Simulation summary

sodium yttrium carbonate (NaY(CO3)2) (C2/c, No. 15) by r²SCAN => volume of the conventional unit cell (Z = 4) 489.2 Å³
Co3Pd4 (I4/mmm, No. 139) by r²SCAN => volume of the conventional unit cell (Z = 2) 186.5 Å³
CaSrTi2O6 (P4/mmm, No. 123) by PET-OMAD-S (machine-learned potential) => volume of the conventional unit cell 115.4 Å³, number of formula units Z 1, volume per atom 11.54 Å³
Ti3Fe2Ru4Si3 (Imm2) by GGA-PBEsol => volume of the conventional unit cell 300.0 Å³, number of atoms in the cell 24
ZnCd5Te6 (R3, No. 146) by MACE-MPA-0+D3(BJ) (machine-learned potential) => volume of the conventional unit cell (hexagonal axes) 1221 Å³, number of atoms in the cell 36
MnCuZn2 (P4/mmm, No. 123) by MACE-MPA-0 (machine-learned potential) => volume of the conventional unit cell 52.92 Å³, number of atoms in the cell 4
Y2TiIr3 (P4/mmm, No. 123) by r²SCAN => volume of the conventional unit cell 109.0 Å³, number of atoms in the cell 6
TaVFe2 (P4/mmm) by PET-OMat-S (machine-learned potential) => volume of the conventional unit cell (Z = 1) 51.67 Å³
ReCrB2 (Amm2, No. 38) by r²SCAN+rVV10 => volume of the conventional unit cell (Z = 2) 72.54 Å³
V3Mo2Ru (P4/mmm) by MACE-MPA-0 (machine-learned potential) => volume of the conventional unit cell (Z = 1) 85.57 Å³
tantalum disilicide (TaSi2) (Fddd, No. 70) by MACE-MPA-0 (machine-learned potential) => volume of the conventional unit cell 348.4 Å³, number of formula units Z 8
LaNi2Si (R-3m, No. 166) by LDA => volume of the conventional unit cell (hexagonal axes, 12 atoms) 198.8 Å³
Ge3SiC2 (Imm2, No. 44) by PET-OMAD-S (machine-learned potential) => volume of the conventional unit cell (12 atoms) 182.9 Å³
AgZnGa (P3m1) by PET-MAD-S 1.6 (machine-learned potential) => volume of the conventional unit cell 48.53 Å³, number of atoms in the cell 3
zinc germanium nitride (ZnGeN2) (R3m, No. 160) by PET-OMat-S+D3(BJ) (machine-learned potential) => volume of the conventional unit cell (hexagonal axes, 12 atoms) 139.8 Å³
CaAl4As4Se (R3m, No. 160) by LDA => volume of the conventional unit cell (hexagonal axes) 725.1 Å³, number of formula units Z 3, volume per atom 24.17 Å³
Sn2GeSi5 (Cmm2) by GGA-PBEsol => volume of the conventional unit cell 376.9 Å³, number of atoms in the cell 16
ZrBS (Cmcm, No. 63) by r²SCAN+rVV10 => volume of the conventional unit cell (Z = 4) 172.7 Å³
Y3Au4 (R-3, No. 148) by GGA-PBEsol => volume of the conventional unit cell (hexagonal axes, 42 atoms) 910.0 Å³
Hf6Ti3C2N6 (P-31m, No. 162) by r²SCAN => volume of the conventional unit cell (17 atoms) 200.3 Å³, volume per atom 11.78 Å³
MgGdCo4 (F-43m, No. 216) by GGA-PBEsol (remark: not the ground state) => volume of the conventional unit cell 331.2 Å³, number of atoms in the cell 24
Ag3Sn6As (P-3m1, No. 164) by r²SCAN => volume of the conventional unit cell 252.9 Å³, number of formula units Z 1, volume per atom 25.29 Å³
AgCuAl (P3m1, No. 156) by PET-OMat-S (machine-learned potential) => volume of the conventional unit cell (Z = 1) 45.38 Å³, volume per atom 15.13 Å³
sodium azide (NaN3) (P3121, No. 152) by PBE0 => volume of the conventional unit cell 166.7 Å³, number of formula units Z 3